DFT results

Q: What does DFT-r2SCAN give for ScNiRuIn in Pmmm, #47?
A: The λ at the reflectance dip is 400 nm and the dip reflectivity R_dip is 41 %.

Task: estimate the DFT-r2SCAN result for Sr2LaAu6 in P6/mmm, #191.
Answer: λ at the reflectance dip 420 nm and dip reflectivity R_dip 29 %

Q: What does DFT-r2SCAN give for MgHfAuIn in P4mm, #99?
A: The λ at the reflectance dip is 600 nm and the dip reflectivity R_dip is 54 %.

Task: estimate the DFT-r2SCAN result for Ti6MoRh5 in Cmmm.
Answer: λ at the reflectance dip 390 nm and dip reflectivity R_dip 50 %

Task: estimate the DFT-r2SCAN result for Mg3Ta2Al18 in Fd-3m, #227.
Answer: λ at the reflectance dip 520 nm and dip reflectivity R_dip 65 %

Q: What does DFT-r2SCAN give for Zn3Ga in I4/mmm?
A: The λ at the reflectance dip is 550 nm and the dip reflectivity R_dip is 78 %.

Task: estimate the DFT-r2SCAN result for Nb2FeCo9 in P4/mmm, #123.
Answer: λ at the reflectance dip 390 nm and dip reflectivity R_dip 61 %

Q: What does DFT-r2SCAN give for Ca2LaPt2 in P2_1/m, #11?
A: The λ at the reflectance dip is 450 nm and the dip reflectivity R_dip is 33 %.